First-principles data

AgCuHgGeSe4 in I-4, neutral Ag-on-Ge antisite, 32-atom cell / r2SCAN / mean outward NN displacement Δr around the defect: 0.129 Å / maximum atomic displacement in the host lattice: 0.296 Å